DFT results

* Li6Pb4TaNbN8 [C2], keeping the Li6Ba4TaNbN8 lattice: DFT (PBEsol) median optical transition energy 4.160 eV
* KNiO6I [P312], uniaxially strained by +2.4% along [0001]: DFT (PBEsol) (remark: doubtful: two programs disagree under PBEsol) median optical transition energy 3.397 eV
* Pb2ZrSnO6 [P4/mmm]: G0W0+BSE median optical transition energy 5.650 eV
* Sr2MgZnP2F2 [P21/m], SL with (m, n) = (2, 2): r2SCAN meta-GGA median optical transition energy 5.049 eV
* SrPdH6 [R-3m], on the lattice of SrNiH6: rMS-RPBEl median optical transition energy 5.320 eV
* β-RbCuC2: r2SCAN meta-GGA median optical transition energy 4.413 eV
* AuGaSe2 [P42/m]: TASK median optical transition energy 6.965 eV
* MgAsP [C222]: r2SCAN meta-GGA median optical transition energy 4.383 eV
* NaHSe [Ama2]: N12 median optical transition energy 6.511 eV